Calculated properties

- LaCuSiS4 (Ama2): DFT (r2SCAN) unit cell volume 601.7 Å³, number of formula units Z 4, volume per atom 21.49 Å³
- mercury cadmium sulfide HgCdS2 (R-3m): r²SCAN+rVV10 cell volume V (hexagonal axes) 311.4 Å³, number of formula units Z 3
- As3Ga5P2 (I-4m2): DFT (PBEsol) unit cell volume 432.1 Å³, number of formula units Z 2, volume per atom 21.61 Å³
- Ag13Zn2 intermetallic (P-1): DFT (r2SCAN) unit cell volume 258.2 Å³, number of atoms in the cell 15
- Be4O7Se (F-43m): DFT (r2SCAN) unit-cell volume (48 atoms) 404.6 Å³
- barium calcium palladium oxide BaCaPdO4 (P2/m): DFT (LDA) unit-cell volume 110.7 Å³, number of atoms in the cell 7
- Bi3S5 (C2/m): r²SCAN+rVV10 cell volume V (32 atoms) 808.3 Å³
- 2H-gold: DFT (r2SCAN) cell volume V 35.28 Å³, number of atoms in the cell 2, volume per atom 17.64 Å³
- Ge2N8Si2SnZr (Pm): DFT (PBE) volume of the unit cell 187.8 Å³, number of atoms in the cell 14
- AgInO8Te2 (C2/m): DFT (PBEsol) unit cell volume 383.1 Å³, number of atoms in the cell 24, volume per atom 15.96 Å³
- BaAgIn3 intermetallic (I4mm): DFT (r2SCAN) conventional cell volume (10 atoms) 282.8 Å³
- GeSbSe4Y (I-4m2): DFT (LDA) unit cell volume (14 atoms) 351.9 Å³
- ZrSnS3Se (P3m1): PBE+D3(BJ) unit cell volume (Z = 1) 138.0 Å³, volume per atom 23.00 Å³
- Al2SSe (P-6m2): PET-OMat-S+D3(BJ) (machine-learned potential) unit cell volume (8 atoms) 183.3 Å³, volume per atom 22.92 Å³
- SSe2TeW2 (Cm): rev-vdW-DF2 unit-cell volume (12 atoms) 255.5 Å³, volume per atom 21.29 Å³
- Br3IP4Sn4 (P1): DFT (PBEsol) unit cell volume 338.7 Å³, number of atoms in the cell 12
- VRu4Be3 (Im-3m): DFT (r2SCAN) unit-cell volume (16 atoms) 182.4 Å³
- GeSi5 (C2/m): GFN1-xTB (tight binding) unit cell volume 537.2 Å³, number of formula units Z 4
- ZrPdZnIn intermetallic (Imm2): PET-OMAD-S (machine-learned potential) volume of the unit cell 139.2 Å³, number of formula units Z 2, volume per atom 17.39 Å³
- Nb3O5F4 (P1): r²SCAN+rVV10 unit cell volume 183.1 Å³, number of formula units Z 1
- SeSn4Te3 (C2): hybrid DFT (HSE06) unit-cell volume 508.4 Å³, number of formula units Z 2
- Co2HfGe (Fm-3m): DFT (r2SCAN) unit-cell volume (16 atoms) 215.7 Å³
- Pt8Sn intermetallic (I4/mmm): DFT (PBEsol) unit cell volume 278.1 Å³, number of atoms in the cell 18
- HfRh (Pm-3m): r²SCAN+rVV10 unit cell volume 34.08 Å³, number of atoms in the cell 2